Calculated properties

compound, symmetry, theory, cell volume V [Å³], number of formula units Z, volume per atom [Å³]
La12AsPS10, "C2/m, #12", PET-OMat-S (machine-learned potential), 1246, 2, 25.95